Computed values

r2SCAN predicts that Ho₂Co₃Ge₅ (space group No. 15) has a hull distance of 0.0 meV per atom, an electronic density of states at the Fermi level N(E_F) of 0.41 per eV per atom, an unrenormalised electronic heat capacity coefficient of 9.8 mJ/(mol K²), a density of 9.10 g/cc and a total magnetization excluding 4f moments of 1.28 μB per formula unit.
r²SCAN+rVV10 gives TaOBr₂Cl (space group No. 12) a C_V at 50 K of 44.0 J/(mol K), a C_V at 100 K of 76.0 J/(mol K), a C_V at 200 K of 102.5 J/(mol K), a C_V at 298 K of 112.0 J/(mol K), a C_V at 600 K of 121.0 J/(mol K) and a C_V at 1000 K of 123.0 J/(mol K).